r2SCAN gives CsTaB2O6 (space group P-1) a magnetic moment of 0.00 μB/formula unit.

r2SCAN+rVV10 gives La3MoS6 (space group Pnnm) a magnetic moment of 0.00 μB/formula unit.

r2SCAN+rVV10 predicts that Ti2MoTe2S4 (space group P21/m) has a magnetic moment of 0.00 μB/formula unit.

r2SCAN predicts that La3NSe3 (space group Pnma) has a magnetic moment of 0.00 μB/formula unit.

r2SCAN gives CoPt3 (space group Pm-3m) a magnetic moment of 3.02 μB/formula unit.

r2SCAN predicts that MgFeO4 (space group Cmcm) has a magnetic moment of 0.00 μB/formula unit.

PBE predicts that Ca4LaCo5 (space group P21/m) (remark: another spin order may be lower) has a magnetic moment of 4.13 μB/formula unit.

r2SCAN gives TiNi5Zn4 (space group P4/mmm) a magnetic moment of 0.00 μB/formula unit.

PBEsol predicts that FePtNi2 (space group P4/mmm) has a magnetic moment of 4.66 μB/formula unit.

r2SCAN+D4 gives GaSeI (space group P3m1) a magnetic moment of 0.00 μB/formula unit.

r2SCAN predicts that Ni6Cd2TlSn2 (space group R-3m) has a magnetic moment of 0.00 μB/formula unit.

PBE gives CoBC12P (space group Ima2) a magnetic moment of 0.00 μB/formula unit.

r2SCAN gives GdAlF6 (space group Fm-3m) (remark: the magnetic order is undecided) a magnetic moment of 7.00 μB/formula unit.

r2SCAN+rVV10 gives Zn5Te4Se (space group Imm2) a magnetic moment of 0.00 μB/formula unit.

r2SCAN+rVV10 gives Ba6Ti4O13(O2) (space group P4/nmm) a magnetic moment of 0.00 μB/formula unit.

r2SCAN predicts that Zr2AlSi3 (space group Amm2) has a magnetic moment of 0.00 μB/formula unit.

PBEsol predicts that Ti2Ag2CoCuAl2 (space group P-4m2) has a magnetic moment of 0.36 μB/formula unit.

r2SCAN gives Ca8PbSn3O16 (space group P2/m) a magnetic moment of 0.00 μB/formula unit.

r2SCAN predicts that Na3TlNi4F12 (space group Amm2) has a magnetic moment of 0.00 μB/formula unit.

rev-vdW-DF2 predicts that Zr2TaTe6 (space group C2/m) has a magnetic moment of 0.00 μB/formula unit.

PBE gives Rb2HfAs2 (space group Ibam) a magnetic moment of 0.00 μB/formula unit.

r2SCAN predicts that Ti2NbRu (space group P4/nmm) has a magnetic moment of 0.00 μB/formula unit.

LDA gives FePd2Cu (space group P4/mmm) (remark: other calculations of this phase find no net moment) a magnetic moment of 3.46 μB/formula unit.

PBE+U predicts that Cs2KCrF6 (space group Fm-3m) has a magnetic moment of 3.0 μB/formula unit.

LDA predicts that CoNiCu4 (space group P4/mmm) (remark: another spin order may be lower) has a magnetic moment of 1.59 μB/formula unit.

HSE03 predicts that LiScFe2O4 (space group P4/mmm) (remark: another spin order may be lower) has a magnetic moment of 7.43 μB/formula unit.

r2SCAN gives MnCoP2 (space group Pmc21) a magnetic moment of 0.00 μB/formula unit.

PBEsol predicts that Co4MnVS8 (space group R3m) (remark: doubtful; another spin order may be lower) has a magnetic moment of 0.93 μB/formula unit.

PBE gives CoMo (space group R-3m) (remark: not the ground state) a magnetic moment of 0.58 μB/formula unit.

r2SCAN+rVV10 gives CsBiS2 (space group C2/c) a magnetic moment of 0.00 μB/formula unit.

PBE predicts that AgP2 (space group P21/c) has a magnetic moment of 0.00 μB/formula unit.

r2SCAN+rVV10 predicts that BaIn2Se (space group P4/mmm) has a magnetic moment of 0.00 μB/formula unit.